Compound  Space group  Case  Method  ΔH_f (E_F = E_VBM + E_g/2) [eV]
Cu2CdSiSe3S  Cm  V(Cu), in the growth that favours it most  r²SCAN with HSE06 band edges  0.19
Ag3HfF7  Cm  O(F), site 4b at 0.36 0.19 0.86, in the growth that favours it most  r²SCAN with HSE06 band edges  1.74